Simulation summary

Task: estimate the r²SCAN+U result for BaCo2Sn2O7 (C2/m, No. 12).
Answer: shear modulus 81.4 GPa, Young's modulus 209 GPa, Poisson ratio 0.28, density 6.73 g/cm³, hydrostatic bulk modulus 160 GPa and universal anisotropy index 0.02

Q: What does PBEsol+SOC give for La3Sn7 (Cmmm)?
A: The phonon-limited resistivity at 300 K is 55.0 μΩ cm.

Task: estimate the DFT (r2SCAN) result for Ti5Te4 on β-Ga2O3(001).
Answer: interface energy -2.41 J/m²

Q: What does r²SCAN+U shifted to the HSE06 gap give for AcMoO4 (I4_1/a, No. 88)?
A: The theoretical onset above band gap is 0.13 eV, the onset of direct absorption at 10 per μm is 4.73 eV, the direct absorption at 589 nm is 1.8 per μm and the efficiency of an ideal solar cell 0.5 μm thick by direct absorption is 14.4 %.

Q: What does PBEsol+DMFT give for Cs2Rh2NiS4 (Cmme, No. 67)?
A: The largest lasting moment of a d shell in the paramagnet is 0.127 μB and the largest instantaneous moment of a d shell is 1.238 μB.

Task: estimate the CHGNet 0.3.0 (machine-learned potential) result for B2 RuAl (uniaxial strain ∥ [111]: -4.5%).
Answer: lowest optical phonon at the zone centre (negative if imaginary) 152.0 cm⁻¹

Q: What does HSE06+SOC give for holes in SrAs2O6 (P63/mcm)?
A: The Seebeck coefficient at 900 K (doping 1e+18 per cm³) is 912 μV/K, the Seebeck coefficient at 900 K (doping 1e+19 per cm³) is 714 μV/K, the Seebeck coefficient at 900 K (doping 1e+20 per cm³) is 516 μV/K and the Seebeck coefficient at 900 K (doping 1e+21 per cm³) is 318 μV/K.

Q: What does DFT (r2SCAN) give for CaZn2Si2O7·H2O (Aea2, No. 41)?
A: The quadrupole coupling size (Zn) is 9.18 MHz, the highest NQR line (Zn) is 2.53 MHz, the field gradient Vzz (H) is 3.53 ×10²¹ V/m², the field gradient's asymmetry (H) is 0.14, the quadrupole coupling size (H) is 0.244 MHz and the highest NQR line (H) is 0.192 MHz.